Computed values

According to B3LYP, IrAs3 (Im-3) has a cell volume of 640.0 Å³, a number of atoms in the cell of 32 and a volume per atom of 20.00 Å³.

At the optPBE-vdW level, Zn2SiGeP3Sb (P1) shows a unit-cell volume of 177.7 Å³ and a number of atoms in the cell of 8.

At the DFT-r2SCAN level, HfZr3Mo8 (R3m) shows a volume of the conventional unit cell (hexagonal axes) of 654.5 Å³, a number of formula units Z of 3 and a volume per atom of 18.18 Å³.

According to BEEF-vdW, VWCuPt (Pmmm) has a cell volume of 57.05 Å³ and a number of atoms in the cell of 4.

According to PBE+D3(BJ), MoReTe4 (P-6m2) has a cell volume (Z = 1) of 145.3 Å³.

At the DFT-PBEsol level, HfNbAg (I4mm) shows a unit cell volume (6 atoms) of 109.9 Å³.

According to DFT-PBEsol, FePt2Cu (P4/mmm) has a volume of the unit cell of 53.76 Å³ and a number of formula units Z of 1.

According to DFT-r2SCAN, Y2Cu3Al (Cm) has a conventional cell volume (Z = 2) of 221.4 Å³.

According to DFT-r2SCAN, Cs2KCu3F12 (C2/m) has a unit cell volume of 565.9 Å³ and a number of formula units Z of 2.

At the MACE-MPA-0 (machine-learned potential) level, Bi2WO6 (Cmce) shows a volume of the conventional unit cell (36 atoms) of 511.9 Å³.

According to PET-OMAD-S (machine-learned potential), GaAlB2N4 (Pm) has a unit cell volume of 65.56 Å³ and a number of atoms in the cell of 8.

According to PET-MAD-S 1.6 (machine-learned potential), In3GaP4 (Cmmm) has a unit cell volume of 318.1 Å³ and a number of atoms in the cell of 16.

At the DFT (LDA) level, CdSiN2 (P-6m2) shows a cell volume of 54.06 Å³ and a number of atoms in the cell of 4.

At the DFT-r2SCAN level, NiCu3InBi (P3m1) shows a cell volume V (Z = 1) of 100.5 Å³.

According to DFT-r2SCAN, CoIr5 (C2/m) has a conventional cell volume (12 atoms) of 165.2 Å³.

At the PET-OMAD-S (machine-learned potential) level, YAgAs (P6_3/mmc) shows a unit-cell volume (Z = 2) of 122.8 Å³.